First-principles data

tetragonal C8H16O4 [I4] was studied in r2SCAN+rVV10, where its mean atoms-in-molecules (AIM) basin volume for C equals 7.5 Å^3, its mean atoms-in-molecules (AIM) basin volume for H equals 6.3 Å^3 and its mean atoms-in-molecules (AIM) basin volume for O equals 12.8 Å^3.

Within r2SCAN+U, orthorhombic CuMg14ZnO16 [Pmmm] is found to have a mean atoms-in-molecules (AIM) basin volume for Cu of 8.7 Å^3, a mean atoms-in-molecules (AIM) basin volume for Mg of 4.5 Å^3, a mean atoms-in-molecules (AIM) basin volume for Zn of 8.5 Å^3 and a mean atoms-in-molecules (AIM) basin volume for O of 13.7 Å^3.

Within r2SCAN meta-GGA, orthorhombic Ba4GaIr2O10 [Cmc2_1] is found to have a mean atoms-in-molecules (AIM) basin volume for Ba of 22.7 Å^3, a mean atoms-in-molecules (AIM) basin volume for Ga of 7.4 Å^3, a mean atoms-in-molecules (AIM) basin volume for Ir of 11.3 Å^3 and a mean atoms-in-molecules (AIM) basin volume for O of 13.1 Å^3.

tetragonal Zr5CuIn4 [P4/mmm] was studied in r2SCAN meta-GGA, where its mean atoms-in-molecules (AIM) basin volume for Zr equals 17.9 Å^3, its mean atoms-in-molecules (AIM) basin volume for Cu equals 19.0 Å^3 and its mean atoms-in-molecules (AIM) basin volume for In equals 25.3 Å^3.

Within r2SCAN meta-GGA, monoclinic Ba3Pd3Cu [C2/m] is found to have a mean atoms-in-molecules (AIM) basin volume for Ba of 29.1 Å^3, a mean atoms-in-molecules (AIM) basin volume for Pd of 30.3 Å^3 and a mean atoms-in-molecules (AIM) basin volume for Cu of 18.6 Å^3.

Within r2SCAN+U, tetragonal LiCuNiF6 [P4_2nm] is found to have a mean atoms-in-molecules (AIM) basin volume for Li of 2.9 Å^3, a mean atoms-in-molecules (AIM) basin volume for Cu of 7.1 Å^3, a mean atoms-in-molecules (AIM) basin volume for Ni of 8.5 Å^3 and a mean atoms-in-molecules (AIM) basin volume for F of 12.5 Å^3.

orthorhombic Ba2Mg5In5 [Pmmm] was studied in r2SCAN meta-GGA, where its mean atoms-in-molecules (AIM) basin volume for Ba equals 31.4 Å^3, its mean atoms-in-molecules (AIM) basin volume for Mg equals 13.2 Å^3 and its mean atoms-in-molecules (AIM) basin volume for In equals 42.9 Å^3.

Within r2SCAN meta-GGA, orthorhombic BaPdAl [Pbcm] is found to have a mean atoms-in-molecules (AIM) basin volume for Ba of 29.1 Å^3, a mean atoms-in-molecules (AIM) basin volume for Pd of 30.3 Å^3 and a mean atoms-in-molecules (AIM) basin volume for Al of 15.9 Å^3.

orthorhombic Sc2PtSb [Amm2] was studied in r2SCAN meta-GGA, where its mean atoms-in-molecules (AIM) basin volume for Sc equals 11.6 Å^3, its mean atoms-in-molecules (AIM) basin volume for Pt equals 30.6 Å^3 and its mean atoms-in-molecules (AIM) basin volume for Sb equals 31.2 Å^3.

orthorhombic LaGdO3 [Pnma] was studied in r2SCAN meta-GGA, where its mean atoms-in-molecules (AIM) basin volume for La equals 19.3 Å^3, its mean atoms-in-molecules (AIM) basin volume for Gd equals 14.3 Å^3 and its mean atoms-in-molecules (AIM) basin volume for O equals 15.1 Å^3.

Within r2SCAN+rVV10, Rb2GeSb2 [Ibam] is found to have a mean atoms-in-molecules (AIM) basin volume for Rb of 32.6 Å^3, a mean atoms-in-molecules (AIM) basin volume for Ge of 22.7 Å^3 and a mean atoms-in-molecules (AIM) basin volume for Sb of 54.7 Å^3.

Within r2SCAN meta-GGA, tetragonal Ni4PdAl5 [P4/mmm] is found to have a mean atoms-in-molecules (AIM) basin volume for Ni of 17.9 Å^3, a mean atoms-in-molecules (AIM) basin volume for Pd of 20.7 Å^3 and a mean atoms-in-molecules (AIM) basin volume for Al of 6.0 Å^3.